- Co3GaAl2 (P4/mmm, No. 123): DFT-r2SCAN lattice vibrational free energy at 50 K 47 meV atom⁻¹, lattice vibrational free energy at 100 K 46 meV atom⁻¹, lattice vibrational free energy at 200 K 36 meV atom⁻¹, lattice vibrational free energy at 298 K 16 meV atom⁻¹, lattice vibrational free energy at 600 K -83 meV atom⁻¹, lattice vibrational free energy at 1000 K -274 meV atom⁻¹
- Bi2CoFeO6 (P4mm, No. 99): r2SCAN+U DOS effective mass md* of the conduction band 1.7 m_e, conduction band effective density of states Nc at 300 K 5.5e+19 cm^-3, gap to the next-higher conduction band in the same spin channel 0.05 eV, valence-band hole effective mass 1.5 m_e, valence band DOS mass 3.8 m_e, effective density of states at the valence band edge at 300 K 1.8e+20 cm^-3
- CuV2(P2O7)2 (P21/c): r2SCAN+U shortest P–O bond length 1.48 Å, shortest Cu–O bond length 1.93 Å, shortest V–O bond length 1.94 Å
- RbTlTeSe4 (Cm, No. 8), at the lattice parameters of KTlTeSe4: DFT-PBEsol softest optical mode frequency at q = 0 (negative if unstable) 35.80 cm^-1